Simulation summary

Within r2SCAN, Nb2Se (C2/m) is found to have an elastic constant (C46) of -4.9 GPa.
Within r2SCAN, MgRh6Al5 (Immm) is found to have an interband ε2 (3 eV) of 12 and an interband ε2 (5 eV) of 4.6.
Fe5IrSi2 (#115) was studied in r2SCAN, where its plasma frequency equals 4.91 eV, its rms Fermi velocity equals 4.13 ×10⁵ m/s, its resistivity times mean free path equals 9.84 ×10⁻¹⁶ Ω m², its lowest plasma frequency equals 4.70 eV, its highest plasma frequency equals 5.01 eV and its resistivity times mean free path along best axis equals 9.66 ×10⁻¹⁶ Ω m².
Within r2SCAN, K3RhF6 (#12) is found to have an energy above hull of 18 meV/atom, a cohesive energy of 3.95 eV/atom and a density of 3.32 g/cm³.
An isolated sheet of Sc4C2F3 (#164) (2L) was studied in r2SCAN+D3(BJ), where its density of states within about 0.2 eV of the Fermi level equals 0.300 states/eV per atom.
Li2SrO2 (#62) was studied in an estimate of Ce³⁺'s light (r2SCAN+U ΔSCF and a learned potential's force constants, scaled to measurement), where its estimated energy of Ce³⁺'s 5d-4f emission equals 2.54 eV.
Within r2SCAN, Rb3AgPd2F9 (#164) is found to have a field gradient Vzz (Ag) of -0.38 ×10²¹ V/m² and a field gradient's asymmetry (Ag) of 0.00.
Fe5PtPd3Ni (#99) was studied in r2SCAN+rVV10, where its net magnetic moment equals 1.77 μB per atom.